Formula	Symmetry	Method	Result	expt.
C9H9N3O5	P-1	r²SCAN+rVV10 shifted to the HSE06 gap	n(0) 1.79; high-frequency dielectric constant 3.21; optical constant n at 589 nm 1.85; birefringence Δn at long wavelengths 0.434; birefringence at 589 nm 0.498; Abbe number 16	-
ordered Rb0.5K0.5LiTe	P4mm	r²SCAN+rVV10 shifted to the HSE06 gap	n(0) 2.10; high-frequency dielectric constant 4.41; optical constant n at 589 nm 2.22; birefringence Δn at long wavelengths 0.001; birefringence at 589 nm 0.003; Abbe number 12	-
bismuth indium niobium oxide (Bi2InNbO7)	Imma	r²SCAN shifted to the HSE06 gap+SOC	n(0) 2.50; high-frequency dielectric constant 6.27; optical constant n at 589 nm 2.67; birefringence Δn at long wavelengths 0.063; birefringence at 589 nm 0.096; direct optical absorption onset E_onset at 1 μm⁻¹ 3.02 eV	-
CdMn2O4 (cadmium manganite)	I41/amd	r²SCAN+U shifted to the HSE06 gap	n(0) 2.13; high-frequency dielectric constant 4.53; optical constant n at 589 nm 2.22; birefringence Δn at long wavelengths 0.246; birefringence at 589 nm 0.255; Abbe number 15	-
yttrium americium vanadium oxide (Y3AmV4O16)	C222	r²SCAN shifted to the HSE06 gap	n(0) 1.98; high-frequency dielectric constant 3.93; optical constant n at 589 nm 2.03; birefringence Δn at long wavelengths 0.151; birefringence at 589 nm 0.162; Abbe number 31	-
magnesium titanium vanadium oxide (Mg30TiVO32)	P4/mmm	r²SCAN+U shifted to the HSE06 gap	n(0) 1.75; high-frequency dielectric constant 3.05; optical constant n at 589 nm 1.77; birefringence Δn at long wavelengths 0.016; birefringence at 589 nm 0.023; direct optical absorption onset E_onset at 1 μm⁻¹ 3.73 eV	-
OsC4O4Cl2 (osmium tetracarbonyl dichloride)	P42/mnm	r²SCAN+rVV10 shifted to the HSE06 gap	n(0) 1.88; high-frequency dielectric constant 3.54; optical constant n at 589 nm 1.94; birefringence Δn at long wavelengths 0.094; birefringence at 589 nm 0.105; Abbe number 21	-
UICl2	Cmcm	r²SCAN+rVV10 shifted to the HSE06 gap	n(0) 2.18; high-frequency dielectric constant 4.74; optical constant n at 589 nm 2.31; birefringence Δn at long wavelengths 0.138; birefringence at 589 nm 0.190; direct optical absorption onset E_onset at 1 μm⁻¹ 2.41 eV	-
scheelite-type hafnium silicate	I41/a	r²SCAN shifted to the HSE06 gap	n(0) 1.93; high-frequency dielectric constant 3.74; optical constant n at 589 nm 1.96; birefringence Δn at long wavelengths 0.017; birefringence at 589 nm 0.019; Abbe number 64	HfSiO4 (phase not stated): electronic permittivity = 3.8
Ca4BiAsI2	P2/m	r²SCAN+rVV10 shifted to the HSE06 gap	n(0) 2.51; high-frequency dielectric constant 6.32; optical constant n at 589 nm 2.92; birefringence Δn at long wavelengths 0.051; birefringence at 589 nm 0.188; direct optical absorption onset E_onset at 1 μm⁻¹ 1.94 eV	-
CoMoSeO6	P21212	r²SCAN+U+rVV10 shifted to the HSE06 gap	n(0) 2.21; high-frequency dielectric constant 4.87; optical constant n at 589 nm 2.28; birefringence Δn at long wavelengths 0.221; birefringence at 589 nm 0.253; Abbe number 21	-
Sr3EuN2I2	P3m1	r²SCAN+rVV10 shifted to the HSE06 gap	n(0) 2.35; high-frequency dielectric constant 5.50; optical constant n at 589 nm 2.32; birefringence Δn at long wavelengths 0.087; birefringence at 589 nm 0.242; direct optical absorption onset E_onset at 1 μm⁻¹ 1.62 eV	-
francium palladium chloride (Fr2PdCl6)	Fm-3m	r²SCAN+rVV10 shifted to the HSE06 gap	n(0) 1.98; high-frequency dielectric constant 3.94; optical constant n at 589 nm 2.12; direct optical absorption onset E_onset at 1 μm⁻¹ 2.94 eV; calculated absorption threshold measured from the band-gap energy 0.35 eV; direct optical absorption onset E_onset at 10 μm⁻¹ 3.09 eV	-
Sr6YAl(BO3)6	R-3	r²SCAN shifted to the HSE06 gap	n(0) 1.71; high-frequency dielectric constant 2.93; optical constant n at 589 nm 1.73; birefringence Δn at long wavelengths 0.009; birefringence at 589 nm 0.009; Abbe number 66	-
AcSI	R-3m	r²SCAN+rVV10 shifted to the HSE06 gap	n(0) 2.11; high-frequency dielectric constant 4.45; optical constant n at 589 nm 2.18; birefringence Δn at long wavelengths 0.038; birefringence at 589 nm 0.044; Abbe number 22	-
Ca2CuO2Cl2 (calcium copper oxychloride)	I4/mmm	r²SCAN shifted to the HSE06 gap	n(0) 1.96; high-frequency dielectric constant 3.85; optical constant n at 589 nm 2.04; birefringence Δn at long wavelengths 0.236; birefringence at 589 nm 0.316; Abbe number 15	-